First-principles data

| Crystal | Symmetry | Theory | Result |
|---|---|---|---|
| Ti4Ga3 | P6/mmm | the RPA on formation and cohesion (on PBEsol's orbitals) | cohesive energy by the RPA 4.09 eV per atom |
| B33 ZrAl | - | the RPA on formation and cohesion (on PBEsol's orbitals) | cohesive energy by the RPA 5.09 eV per atom |
| Zr2CAs | P63/mmc | the RPA on formation and cohesion (on PBEsol's orbitals) | cohesive energy by the RPA 6.56 eV per atom |
| caesium magnesium chloride (CsMgCl₃) | P6₃/mmc, hexagonal | the RPA on formation and cohesion (on PBEsol's orbitals) | cohesive energy by the RPA 3.31 eV per atom; formation energy by the RPA -2.28 eV per atom |